Computed values

r2SCAN run on Ba2Ag2TeSF2 [P4mm] finished: ratio of bulk to shear moduli (K/G) = 2.23, longitudinal sound velocity = 3.65 km s⁻¹, S-wave velocity VS = 1.93 km s⁻¹, Debye sound velocity vD = 2.16 km s⁻¹, T_Debye = 226 K, theoretical minimum κL = 0.52 W/(m K)
r2SCAN run on Ir4Al [I4/m] (remark: metallic, and in good metals electrons carry most of the heat) finished: ratio of bulk to shear moduli (K/G) = 2.03, longitudinal sound velocity = 5.23 km s⁻¹, S-wave velocity VS = 2.86 km s⁻¹, Debye sound velocity vD = 3.19 km s⁻¹, T_Debye = 393 K, theoretical minimum κL = 1.0 W/(m K)